Computed values

formula	space group	system	theory	remark	result
LiNbO3-type MgSnO3	-	interstitial O, under the most favorable growth conditions for the defect	r2SCAN with HSE06 band edges	-	formation energy with Fermi level at valence band top (charge +3) 2.08 eV; formation energy with Fermi level at valence band top (charge +2) 1.46 eV; formation energy with Fermi level at valence band top (charge +1) 2.19 eV; formation energy with Fermi level at valence band top (charge 0) 3.48 eV; formation energy with Fermi level at valence band top (charge -1) 7.13 eV; formation energy with Fermi level at valence band top (charge -2) 10.39 eV
SrY2O4	Fd-3m, #227	interstitial Y, under the most favorable growth conditions for the defect	r2SCAN with HSE06 band edges	further charges may be stable	formation energy with Fermi level at valence band top (charge +2) -4.25 eV; formation energy with Fermi level at valence band top (charge -1) 11.85 eV
Au2(Se2O5)(SeO3)2	C2/c, #15	H in an interstitial position, in equilibrium with the host's decomposition products	r2SCAN with HSE06 band edges	further charges may be stable	formation energy with Fermi level at valence band top (charge +1) -1.22 eV; formation energy with Fermi level at valence band top (charge -1) 3.94 eV
Zr3GeO8	I-42m, #121	interstitial O, under the most favorable growth conditions for the defect	r2SCAN with HSE06 band edges	-	formation energy with Fermi level at valence band top (charge 0) 3.33 eV; formation energy with Fermi level at valence band top (charge -1) 6.11 eV; formation energy with Fermi level at valence band top (charge -2) 7.96 eV